{"compound": "Ba2MgBi2", "space_group": "Cmc21", "system": "valence-band holes", "method": "HSE06 with spin–orbit coupling", "maximum S²σ/τ at 300 K for abs(S) ≥ 100 μV/K [×10¹⁰ W/(m K² s)]": 4.6}
{"compound": "β-Ca3Al2N4", "system": "valence-band holes", "method": "HSE06 with spin–orbit coupling", "peak thermoelectric power factor per relaxation time at 300 K [×10¹⁰ W/(m K² s)]": 9.0, "peak thermoelectric power factor per relaxation time at 600 K [×10¹⁰ W/(m K² s)]": 20, "peak thermoelectric power factor per relaxation time at 900 K [×10¹⁰ W/(m K² s)]": 30}
{"compound": "Li3PS4", "space_group": "Pmn21", "system": "electrons in the conduction band", "method": "r2SCAN with spin–orbit coupling", "peak thermoelectric power factor per relaxation time at 300 K [×10¹⁰ W/(m K² s)]": 14, "peak thermoelectric power factor per relaxation time at 600 K [×10¹⁰ W/(m K² s)]": 30, "peak thermoelectric power factor per relaxation time at 900 K [×10¹⁰ W/(m K² s)]": 41}
{"compound": "orthorhombic AgInS2", "system": "electrons in the conduction band", "method": "HSE06 with spin–orbit coupling", "peak thermoelectric power factor per relaxation time at 300 K [×10¹⁰ W/(m K² s)]": 1.6, "peak thermoelectric power factor per relaxation time at 600 K [×10¹⁰ W/(m K² s)]": 4.5, "peak thermoelectric power factor per relaxation time at 900 K [×10¹⁰ W/(m K² s)]": 8.0}
{"compound": "InSbS", "space_group": "Cm", "system": "electrons in the conduction band", "method": "HSE06 with spin–orbit coupling", "peak thermoelectric power factor per relaxation time at 300 K [×10¹⁰ W/(m K² s)]": 7.8, "peak thermoelectric power factor per relaxation time at 600 K [×10¹⁰ W/(m K² s)]": 28, "peak thermoelectric power factor per relaxation time at 900 K [×10¹⁰ W/(m K² s)]": 52}
{"compound": "Ca2Pd3O8", "space_group": "R-3m", "system": "valence-band holes", "method": "r2SCAN with spin–orbit coupling", "remark": "The undoped crystal's own electrons and holes change the coefficient by 10 μV/K or more up to 10¹⁹ per cm³ at 900 K, and the second set's often at heavier doping and lower temperature too. Those values, of which some even have their sign reversed, hang on the gap, and on giving electrons and holes the same relaxation time. r2SCAN usually makes a gap too narrow. HSE06 gives these bands a gap of 2.78 eV; The holes are so heavy that they may hop rather than move in bands, which the calculation assumes", "peak thermoelectric power factor per relaxation time at 300 K [×10¹⁰ W/(m K² s)]": 9.0, "peak thermoelectric power factor per relaxation time at 600 K [×10¹⁰ W/(m K² s)]": 12, "peak thermoelectric power factor per relaxation time at 900 K [×10¹⁰ W/(m K² s)]": 15}
{"compound": "fluorite-type BaF2", "system": "electrons in the conduction band", "method": "HSE06 with spin–orbit coupling", "maximum S²σ/τ at 300 K for abs(S) ≥ 100 μV/K [×10¹⁰ W/(m K² s)]": 2.9, "maximum S²σ/τ at 600 K for abs(S) ≥ 100 μV/K [×10¹⁰ W/(m K² s)]": 8.3}
{"compound": "chalcopyrite AgGaSe2", "space_group": "I-42d", "system": "holes", "method": "r2SCAN with spin–orbit coupling", "remark": "The undoped crystal's own electrons and holes change the coefficient by 10 μV/K or more up to 10¹⁸ per cm³ at 900 K, and the second set's often at heavier doping and lower temperature too. Those values hang on the gap, and on giving electrons and holes the same relaxation time. r2SCAN usually makes a gap too narrow. HSE06 gives these bands a gap of 1.37 eV", "peak thermoelectric power factor per relaxation time at 300 K [×10¹⁰ W/(m K² s)]": 10, "peak thermoelectric power factor per relaxation time at 600 K [×10¹⁰ W/(m K² s)]": 29, "peak thermoelectric power factor per relaxation time at 900 K [×10¹⁰ W/(m K² s)]": 44}
{"compound": "rocksalt SnSe", "system": "valence-band holes", "method": "r2SCAN with spin–orbit coupling", "remark": "The undoped crystal's own electrons and holes change the coefficient by 10 μV/K or more up to 10¹⁸ per cm³ at 300 K, up to 10¹⁹ at 600 K and up to 10²⁰ at 900 K, and the second set's often at heavier doping and lower temperature too. Those values, of which some even have their sign reversed, hang on the gap, and on giving electrons and holes the same relaxation time. r2SCAN usually makes a gap too narrow. HSE06 gives these bands a gap of 0.20 eV", "peak thermoelectric power factor per relaxation time at 300 K [×10¹⁰ W/(m K² s)]": 31, "peak thermoelectric power factor per relaxation time at 600 K [×10¹⁰ W/(m K² s)]": 86, "peak thermoelectric power factor per relaxation time at 900 K [×10¹⁰ W/(m K² s)]": 150}
{"compound": "TbAsO4", "space_group": "I41/amd", "system": "valence-band holes", "method": "r2SCAN with spin–orbit coupling", "peak thermoelectric power factor per relaxation time at 300 K [×10¹⁰ W/(m K² s)]": 30, "peak thermoelectric power factor per relaxation time at 600 K [×10¹⁰ W/(m K² s)]": 53, "peak thermoelectric power factor per relaxation time at 900 K [×10¹⁰ W/(m K² s)]": 60}
{"compound": "α-BaZn2As2", "space_group": "Pnma", "system": "electrons", "method": "HSE06 with spin–orbit coupling", "maximum S²σ/τ at 600 K for abs(S) ≥ 100 μV/K [×10¹⁰ W/(m K² s)]": 11, "maximum S²σ/τ at 900 K for abs(S) ≥ 100 μV/K [×10¹⁰ W/(m K² s)]": 23}
{"compound": "Ag2MgSnSe4", "space_group": "I-4", "system": "electrons in the conduction band", "method": "HSE06 with spin–orbit coupling", "maximum S²σ/τ at 900 K for abs(S) ≥ 100 μV/K [×10¹⁰ W/(m K² s)]": 7.3}
{"compound": "CuAlTeS", "space_group": "I212121", "system": "electrons in the conduction band", "method": "HSE06 with spin–orbit coupling", "maximum S²σ/τ at 900 K for abs(S) ≥ 100 μV/K [×10¹⁰ W/(m K² s)]": 11}
{"compound": "MgNb4O10", "space_group": "P1", "system": "valence-band holes", "method": "HSE06 with spin–orbit coupling", "peak thermoelectric power factor per relaxation time at 300 K [×10¹⁰ W/(m K² s)]": 15, "peak thermoelectric power factor per relaxation time at 600 K [×10¹⁰ W/(m K² s)]": 21, "peak thermoelectric power factor per relaxation time at 900 K [×10¹⁰ W/(m K² s)]": 20}
{"compound": "CdZn3Se4", "space_group": "P-43m", "system": "electrons in the conduction band", "method": "r2SCAN with spin–orbit coupling", "peak thermoelectric power factor per relaxation time at 300 K [×10¹⁰ W/(m K² s)]": 1.4, "peak thermoelectric power factor per relaxation time at 600 K [×10¹⁰ W/(m K² s)]": 3.7, "peak thermoelectric power factor per relaxation time at 900 K [×10¹⁰ W/(m K² s)]": 6.7}
{"compound": "PbAl2S4", "space_group": "Cccm", "system": "valence-band holes", "method": "r2SCAN with spin–orbit coupling", "peak thermoelectric power factor per relaxation time at 300 K [×10¹⁰ W/(m K² s)]": 18, "peak thermoelectric power factor per relaxation time at 600 K [×10¹⁰ W/(m K² s)]": 37, "peak thermoelectric power factor per relaxation time at 900 K [×10¹⁰ W/(m K² s)]": 47}
{"compound": "MgHgSn2P4", "space_group": "I-4", "system": "electrons", "method": "r2SCAN with spin–orbit coupling", "maximum S²σ/τ at 300 K for abs(S) ≥ 100 μV/K [×10¹⁰ W/(m K² s)]": 1.2, "maximum S²σ/τ at 600 K for abs(S) ≥ 100 μV/K [×10¹⁰ W/(m K² s)]": 3.6}
{"compound": "RhSeF", "space_group": "P3m1", "system": "electrons in the conduction band", "method": "HSE06 with spin–orbit coupling", "maximum S²σ/τ at 300 K for abs(S) ≥ 100 μV/K [×10¹⁰ W/(m K² s)]": 5.6}
{"compound": "MgCd2O3", "space_group": "P-3m1", "system": "valence-band holes", "method": "HSE06 with spin–orbit coupling", "peak thermoelectric power factor per relaxation time at 300 K [×10¹⁰ W/(m K² s)]": 87, "peak thermoelectric power factor per relaxation time at 600 K [×10¹⁰ W/(m K² s)]": 140, "peak thermoelectric power factor per relaxation time at 900 K [×10¹⁰ W/(m K² s)]": 160}
{"compound": "LiReO2F4", "space_group": "P-421m", "system": "valence-band holes", "method": "HSE06 with spin–orbit coupling", "remark": "The holes are so heavy that they may hop rather than move in bands, which the calculation assumes", "peak thermoelectric power factor per relaxation time at 300 K [×10¹⁰ W/(m K² s)]": 3.0, "peak thermoelectric power factor per relaxation time at 600 K [×10¹⁰ W/(m K² s)]": 1.7, "peak thermoelectric power factor per relaxation time at 900 K [×10¹⁰ W/(m K² s)]": 1.2}
{"compound": "Be2Si2AsP3", "space_group": "C2", "system": "valence-band holes", "method": "HSE06 with spin–orbit coupling", "maximum S²σ/τ at 300 K for abs(S) ≥ 100 μV/K [×10¹⁰ W/(m K² s)]": 14}
{"compound": "Ba2TeSe5", "space_group": "Cm", "system": "electrons", "method": "HSE06 with spin–orbit coupling", "peak thermoelectric power factor per relaxation time at 300 K [×10¹⁰ W/(m K² s)]": 21, "peak thermoelectric power factor per relaxation time at 600 K [×10¹⁰ W/(m K² s)]": 59, "peak thermoelectric power factor per relaxation time at 900 K [×10¹⁰ W/(m K² s)]": 97}
{"compound": "CaTi4O9", "space_group": "P4/n", "system": "electrons", "method": "r2SCAN with spin–orbit coupling", "peak thermoelectric power factor per relaxation time at 300 K [×10¹⁰ W/(m K² s)]": 12, "peak thermoelectric power factor per relaxation time at 600 K [×10¹⁰ W/(m K² s)]": 22, "peak thermoelectric power factor per relaxation time at 900 K [×10¹⁰ W/(m K² s)]": 30}
{"compound": "MgCdSeS", "space_group": "R3m", "system": "electrons in the conduction band", "method": "HSE06 with spin–orbit coupling", "peak thermoelectric power factor per relaxation time at 300 K [×10¹⁰ W/(m K² s)]": 1.7, "peak thermoelectric power factor per relaxation time at 600 K [×10¹⁰ W/(m K² s)]": 4.8, "peak thermoelectric power factor per relaxation time at 900 K [×10¹⁰ W/(m K² s)]": 8.6}
{"compound": "H5As3O10", "space_group": "P-1", "system": "valence-band holes", "method": "r2SCAN with spin–orbit coupling", "remark": "The holes are so heavy that they may hop rather than move in bands, which the calculation assumes", "peak thermoelectric power factor per relaxation time at 300 K [×10¹⁰ W/(m K² s)]": 7.9, "peak thermoelectric power factor per relaxation time at 600 K [×10¹⁰ W/(m K² s)]": 12, "peak thermoelectric power factor per relaxation time at 900 K [×10¹⁰ W/(m K² s)]": 13}
{"compound": "Ba2Ta2O7", "space_group": "Imma", "system": "electrons in the conduction band", "method": "r2SCAN with spin–orbit coupling", "maximum S²σ/τ at 300 K for abs(S) ≥ 100 μV/K [×10¹⁰ W/(m K² s)]": 3.5}
{"compound": "wurtzite InP", "system": "valence-band holes", "method": "r2SCAN with spin–orbit coupling", "maximum S²σ/τ at 300 K for abs(S) ≥ 100 μV/K [×10¹⁰ W/(m K² s)]": 6.5, "maximum S²σ/τ at 600 K for abs(S) ≥ 100 μV/K [×10¹⁰ W/(m K² s)]": 24}
{"compound": "BaAuScSe3", "space_group": "P21/m", "system": "valence-band holes", "method": "r2SCAN with spin–orbit coupling", "remark": "The undoped crystal's own electrons and holes change the coefficient by 10 μV/K or more up to 10¹⁹ per cm³ at 600 K and up to 10²⁰ at 900 K, and the second set's often at heavier doping and lower temperature too. Those values, of which some even have their sign reversed, hang on the gap, and on giving electrons and holes the same relaxation time. r2SCAN usually makes a gap too narrow. HSE06 gives these bands a gap of 0.87 eV", "peak thermoelectric power factor per relaxation time at 300 K [×10¹⁰ W/(m K² s)]": 4.6, "peak thermoelectric power factor per relaxation time at 600 K [×10¹⁰ W/(m K² s)]": 11, "peak thermoelectric power factor per relaxation time at 900 K [×10¹⁰ W/(m K² s)]": 14}
{"compound": "T-YNbO4", "system": "valence-band holes", "method": "HSE06 with spin–orbit coupling", "peak thermoelectric power factor per relaxation time at 300 K [×10¹⁰ W/(m K² s)]": 24, "peak thermoelectric power factor per relaxation time at 600 K [×10¹⁰ W/(m K² s)]": 38, "peak thermoelectric power factor per relaxation time at 900 K [×10¹⁰ W/(m K² s)]": 40}
{"compound": "CaB2S3O13", "space_group": "P21/m", "system": "electrons", "method": "HSE06 with spin–orbit coupling", "maximum S²σ/τ at 300 K for abs(S) ≥ 100 μV/K [×10¹⁰ W/(m K² s)]": 3.2}
{"compound": "Zn2Sn2SbAs3", "space_group": "C2", "system": "valence-band holes", "method": "HSE06 with spin–orbit coupling", "peak thermoelectric power factor per relaxation time at 300 K [×10¹⁰ W/(m K² s)]": 5.8, "peak thermoelectric power factor per relaxation time at 600 K [×10¹⁰ W/(m K² s)]": 22, "peak thermoelectric power factor per relaxation time at 900 K [×10¹⁰ W/(m K² s)]": 44}
{"compound": "La2YSbO7", "space_group": "Imma", "system": "valence-band holes", "method": "r2SCAN with spin–orbit coupling", "peak thermoelectric power factor per relaxation time at 300 K [×10¹⁰ W/(m K² s)]": 6.4, "peak thermoelectric power factor per relaxation time at 600 K [×10¹⁰ W/(m K² s)]": 13, "peak thermoelectric power factor per relaxation time at 900 K [×10¹⁰ W/(m K² s)]": 16}